Computed values

Calculations on Al2ScSn (P4/mmm) with DFT (LDA) yield a conventional cell volume (4 atoms) of 73.60 Å³ and a volume per atom of 18.40 Å³.

With DFT-PBEsol, we obtain for TiCuAl (Imma, orthorhombic) a volume of the conventional unit cell of 170.4 Å³, a number of formula units Z of 4 and a volume per atom of 14.20 Å³.

Calculations on RuCo$_{3}$Si$_{8}$ (Cmmm, orthorhombic) with GFN1-xTB (tight binding) yield a conventional cell volume of 344.9 Å³ and a number of formula units Z of 2.

Calculations on SrMg$_{5}$Ag$_{2}$ (Immm, orthorhombic) with DFT-r2SCAN yield a unit cell volume (Z = 2) of 391.5 Å³ and a volume per atom of 24.47 Å³.

With r2SCAN+rVV10, we obtain for Ag$_{12}$Cd$_{6}$Sn$_{4}$MoSiTe$_{12}$Se$_{12}$ (C2, monoclinic) a unit cell volume (96 atoms) of 2849 Å³.

Calculations on Nb$_{3}$Ti$_{2}$Mo$_{2}$ (R-3m, rhombohedral) with BEEF-vdW yield a conventional cell volume (hexagonal axes, Z = 3) of 357.7 Å³.

Calculations on Pr$_{7}$AlBr$_{12}$ (R-3, rhombohedral) with r2SCAN+rVV10 yield a unit-cell volume (hexagonal axes) of 2023 Å³ and a number of atoms in the cell of 60.

Calculations on BaHgSe2 (Pnma) with r2SCAN+rVV10 yield a cell volume V (16 atoms) of 486.7 Å³ and a volume per atom of 30.42 Å³.